First-principles data

Within DFT (r2SCAN), the (1 0 3) face of CaMg8Hg15Cd8S32 (I-4, tetragonal) is found to have a surface energy σ of 0.48 J/m2.
Within DFT (r2SCAN), a chemically disordered alloy of NbxMn1−xB2 (x = 0.25) (P6/mmm, hexagonal) is found to have a volume per atom of 8.4 Å³ per atom.
Within DFT (r2SCAN), the (1 1 0) face of 6H-perovskite Ba3LaIr2O9 (top layer Ba2O (out of Ba2Ir2O), then O, a half-occupied layer of O, 2 Ir (out of Ba2Ir2O) and 2 O) is found to have a work function of 2.46 eV.
Tl2U2SnSe6 (C2/m, monoclinic) was studied in r2SCAN+rVV10, where its magnitude of m_s(U) with SOC equals 1.89 Bohr magnetons.
Within r2SCAN+rVV10, In2GaSe4 (I-42m, tetragonal) is found to have a plasma frequency ω_p of 3.11 eV, an RMS Fermi velocity of 5.82 ×10⁵ m/s, an electrical resistivity times electron MFP of 31.3 ×10⁻¹⁶ Ω m², a minimum unscreened plasma frequency of 2.07 eV, a Drude plasma energy (maximum over directions) of 3.51 eV and a resistivity × MFP along the best axis of 26.0 ×10⁻¹⁶ Ω m².
Within DFT (r2SCAN), the (1 2 1) face of Pt3Ga2GeSi3 (Pcca, orthorhombic) is found to have a work function of 4.56 eV.
SrB6O4N4 (C2/c, monoclinic) (temperature: 300) was studied in DFT (r2SCAN), where its phonon thermal conductivity along the c axis at 300 K from r2SCAN Boltzmann transport calculations equals 2.61 W/(m K).
Within PBEsol+DMFT, CoNi2 (C2/m) is found to have a largest persistent d-electron local moment in the paramagnet of 1.085 Bohr magnetons, a max. instantaneous d moment of 1.692 Bohr magnetons and a quasi-particle mass in units of the bare band mass of 2.509.
Within r2SCAN shifted to the HSE06 gap, Na2HPO4·H2O (P-1, triclinic) is found to have a refractive index at 589 nm in a direction 31° from the a axis of 1.50, a principal refractive index at 589 nm (42° from b) of 1.52 and a principal refractive index at 589 nm (50° from b) of 1.54.
Mg3Rh4B2 (P2/m, monoclinic) was studied in DFT (r2SCAN), where its theoretical bandgap equals 0.00 eV.
Nb2Ru5AlSi2 (P4/mbm, tetragonal) was studied in DFT (r2SCAN), where its volume per atom equals 14.3 Å³ per atom.
Within DFT (r2SCAN), La3Mg3IrPd2 (P-62m, hexagonal) is found to have an electric field gradient V_zz at La of 3.26 ×10²¹ V/m², a magnitude of the La quadrupole coupling constant of 16.2 MHz, a highest La NQR frequency of 3.47 MHz, an electric field gradient V_zz at Mg of 1.05 ×10²¹ V/m² and an EFG asymmetry parameter η at the Mg site of 0.14.